Computed values

According to hybrid DFT (HSE06), DyLi₃Pm₂S₆ (C2/m, monoclinic) (remark: 4f levels left out) has a calculated direct gap Eg^dir of 3.19 eV.
According to hybrid DFT (HSE06), C₂₂H₁₈CuLu₂N₂O₁₈ (P1̄, triclinic) has a calculated direct gap Eg^dir of 4.12 eV.
According to hybrid DFT (HSE06), As₂LiRbSn (C2/m, monoclinic) has a calculated direct gap Eg^dir of 0.66 eV, a calculated Eg (with SOC) of 0.60 eV and a calculated smallest direct gap including spin–orbit coupling (SOC) of 0.60 eV.
At the hybrid DFT (HSE06) level, Fe₂I₈Pd (C2/m, monoclinic) shows a calculated direct gap Eg^dir of 1.84 eV and a calculated Eg (with SOC) of 1.75 eV.